Calculated properties

Within r2SCAN+rVV10, Pnnm FeSe2 (010) with a C2/c Ta2O5 (100) overlayer is found to have a work of separation of 0.82 J/m², a shortest distance across of 2.26 Å and an interface dipole of 0.33 eV.
titanium pyroarsenate (P21/c) (300 K) was studied in r²SCAN, where its frequency below which heat is carried (50%) equals 56 cm-1 and its frequency below which heat is carried (90%) equals 225 cm-1.
Within GGA-PBEsol, Ni5Pd (P-62m) (remark: without LO-TO splitting) is found to have a top optical phonon of 286 cm⁻¹.
Within r2SCAN+rVV10, F-43m AlP (110) with an I41/amd HfSiO4 (101) overlayer is found to have a work of separation of 0.863 J/m², a shortest distance across of 1.87 Å and an interface dipole of -1.01 eV.